r²SCAN gives orthorhombic GaMg2Ge (space group Amm2) a Ga 4s partial density of states at the Fermi level per eV per Ga atom of 0.035, a Ga 4p partial density of states at the Fermi level per eV per Ga atom of 0.26, a Ge 4s partial density of states at the Fermi level per eV per Ge atom of 0.027 and a Ge 4p partial density of states at the Fermi level per eV per Ge atom of 0.22.